First-principles data

According to r2SCAN, Sc4AuC2As [P-6m2] has an energy above hull of 83 meV/atom, a cohesive energy of 5.55 eV/atom, a states at Fermi level of 0.56 per eV per atom, an unenhanced Sommerfeld coefficient of 10.56 mJ/(mol K²), a density of 5.96 g/cm³ and a formation energy with spin-orbit coupling of -0.846 eV/atom. At the PBEsol+DMFT level, FeCo8 [I4/mmm] (-2% [110] uniaxial strain) shows an electronic heat capacity coefficient γ of 103.32 mJ/(mol K²). According to PET-OMAD-S (machine-learned potential), TaWMoRu [F-43m] has a lowest optical phonon at the zone centre (negative if imaginary) of 132.3 cm⁻¹, a mean linear thermal expansion coefficient at 300 K of 6.612 10⁻⁶/K, a mean Grüneisen parameter at 300 K of 2.083, a heat capacity at constant pressure at 300 K of 96.00 J/(mol K) and an entropy at 298.15 K of 136.80 J/(mol K). At the r2SCAN level, Co2HfGe [Fm-3m] shows an energy above hull of 40 meV/atom, a cohesive energy of 5.36 eV/atom, a states at Fermi level of 0.17 per eV per atom, an unenhanced Sommerfeld coefficient of 1.60 mJ/(mol K²), a density of 11.36 g/cm³ and a formation energy with spin-orbit coupling of -0.435 eV/atom. At the PET-OMAD-S (machine-learned potential) level, In3As2Sb [I-4m2] shows a lowest optical phonon at the zone centre (negative if imaginary) of 40.75 cm⁻¹, a mean linear thermal expansion coefficient at 300 K of 5.710 10⁻⁶/K, a mean Grüneisen parameter at 300 K of 0.623, a heat capacity at constant pressure at 300 K of 144.18 J/(mol K) and an entropy at 298.15 K of 248.10 J/(mol K). At the r2SCAN level, Y3Mg4Ag [P4/mmm] shows an energy above hull of 73 meV/atom, a cohesive energy of 2.86 eV/atom, a states at Fermi level of 0.70 per eV per atom, an unenhanced Sommerfeld coefficient of 13.28 mJ/(mol K²) and a density of 3.88 g/cm³. According to r2SCAN, LaNiPtAl [R3m] has an energy above hull of 110 meV/atom, a cohesive energy of 5.33 eV/atom, a states at Fermi level of 0.60 per eV per atom, an unenhanced Sommerfeld coefficient of 5.64 mJ/(mol K²), a density of 8.78 g/cm³ and a formation energy with spin-orbit coupling of -0.857 eV/atom. According to PBEsol+DMFT, ZrTi2PdNi3P4 [Pm] has an electronic heat capacity coefficient γ of 7.62 mJ/(mol K²).